First-principles data

## IrCu4Al5 in P4/mmm
HSEsol results
volume of the conventional unit cell: 129.9 Å³
number of formula units Z: 1

## monoclinic W₄S₅Se₃ in Pm
PET-OMAD-S+D3(BJ) (machine-learned potential) results
volume of the conventional unit cell: 208.6 Å³
number of formula units Z: 1
volume per atom: 17.39 Å³

## Cd3Al2SnO8 in Cm
MACE-MPA-0 (machine-learned potential) results
volume of the conventional unit cell (28 atoms): 356.6 Å³

## cubic SiSn in F4̄3m
GFN1-xTB (tight binding) results
volume of the conventional unit cell (8 atoms): 219.7 Å³